Task: estimate the r²SCAN+rVV10 shifted to the HSE06 gap result for K3PrAc2Se6 (C2/m, No. 12).
Answer: index of refraction at 589 nm for light polarized 34° from the c-axis 2.24, refractive index along the b axis at 589 nm 2.39 and RI at 589 nm (vibration direction 49° from a) 2.39

Task: estimate the r²SCAN+rVV10 shifted to the HSE06 gap result for SnGe6Se8 (R-3, No. 148).
Answer: refractive index for 589 nm light polarised normal to the c axis 4.93 and refractive index along the c axis at 589 nm 3.46

Task: estimate the r²SCAN shifted to the HSE06 gap result for PbFCl-type GdOCl.
Answer: refractive index for 589 nm light polarised normal to the c axis 2.00 and refractive index along the c axis at 589 nm 1.96

Task: estimate the r²SCAN+rVV10 shifted to the HSE06 gap result for KBiGeTe3 (P3m1).
Answer: refractive index for 589 nm light polarised normal to the c axis 6.79 and refractive index along the c axis at 589 nm 4.90

Q: What does r²SCAN+rVV10 shifted to the HSE06 gap give for KMnScTe3 (Cmcm, No. 63)?
A: The index of refraction for a-polarized light (589 nm) is 3.76, the refractive index along the b axis at 589 nm is 2.90 and the refractive index along the c axis at 589 nm is 3.77.

Task: estimate the r²SCAN shifted to the HSE06 gap result for CsRbCN2 (Cm).
Answer: refractive index along the b axis at 589 nm 1.64, RI at 589 nm (vibration direction 27° from a) 1.66 and index of refraction at 589 nm for light polarized 45° from the c-axis 2.04

Q: What does r²SCAN+rVV10 shifted to the HSE06 gap give for RbCd2Cl5 (Cmcm)?
A: The index of refraction for a-polarized light (589 nm) is 1.81, the refractive index along the b axis at 589 nm is 1.82 and the refractive index along the c axis at 589 nm is 1.84.

Task: estimate the r²SCAN shifted to the HSE06 gap result for Li3Ca2PaSe6 (C2/m, No. 12).
Answer: n(589 nm, E ⊥ ab) 2.50, refractive index along the b axis at 589 nm 2.53 and index of refraction for a-polarized light (589 nm) 2.53

Q: What does r²SCAN shifted to the HSE06 gap give for K2LiCu3F12 (C2, No. 5)?
A: The RI at 589 nm (vibration direction 19° from a) is 1.72, the index of refraction at 589 nm for light polarized 54° from the c-axis is 1.82 and the refractive index along the b axis at 589 nm is 1.83.

Q: What does r²SCAN+rVV10 shifted to the HSE06 gap give for C7H5CaNO5 (P21/c)?
A: The refractive index at 589 nm nearly normal to the ab plane is 1.64, the refractive index along the b axis at 589 nm is 1.69 and the RI at 589 nm (vibration direction 4° from a) is 1.80.

Task: estimate the r²SCAN shifted to the HSE06 gap result for Sr2NpZrO6 (C2/m).
Answer: refractive index along the b axis at 589 nm 1.99, RI at 589 nm (vibration direction 16° from a) 1.99 and index of refraction at 589 nm for light polarized 19° from the c-axis 2.01

Q: What does r²SCAN shifted to the HSE06 gap give for Hf2Ni2GaSb (I-42d, No. 122)?
A: The refractive index for 589 nm light polarised normal to the c axis is 4.44 and the refractive index along the c axis at 589 nm is 4.76.